First-principles data

With r2SCAN, we obtain for NbTiSi (space group I4/mmm) a cell volume of 189.0 Å³ and a number of atoms in the cell of 12. With OFR2, we obtain for MgH4O2I2 (space group C2/m) a volume of the unit cell of 335.1 Å³ and a number of atoms in the cell of 18.